With DFT-r2SCAN, we obtain for Y2MgRh3Ge4 in P-4m2, no. 115 an unscreened Drude ħω_p of 4.37 eV, a lowest principal unscreened plasma frequency of 2.75 eV, a first (lowest) plasmon energy of 16.26 eV, a LSPR quality factor −ε′/ε″ (λ = 633 nm) of 0.39, a solar absorptance α_s (opaque) of 41 % and a luminous transmittance of a 10 nm thick film of 41 %. With DFT-r2SCAN, we obtain for Ag6AuIn2 in C2/m, no. 12 an unscreened Drude ħω_p of 7.68 eV, a lowest principal unscreened plasma frequency of 7.22 eV, a LSPR quality factor −ε′/ε″ (λ = 633 nm) of 1.5, a solar absorptance α_s (opaque) of 17 %, a luminous transmittance of a 10 nm thick film of 32 % and a width of the hyperbolic frequency range of 0.00 eV. Calculations on La5Sn in C2/m, no. 12 with DFT-r2SCAN yield an unscreened Drude ħω_p of 3.47 eV, a lowest principal unscreened plasma frequency of 3.06 eV, a first (lowest) plasmon energy of 9.95 eV, a LSPR quality factor −ε′/ε″ (λ = 633 nm) of 0.49, a solar absorptance α_s (opaque) of 32 % and a luminous transmittance of a 10 nm thick film of 22 %. Calculations on CaIr2Zn3 in P6/mmm with DFT-r2SCAN yield an unscreened Drude ħω_p of 4.57 eV, a lowest principal unscreened plasma frequency of 2.56 eV, a first (lowest) plasmon energy of 12.91 eV, a LSPR quality factor −ε′/ε″ (λ = 633 nm) of 0.57, a solar absorptance α_s (opaque) of 37 % and a luminous transmittance of a 10 nm thick film of 35 %.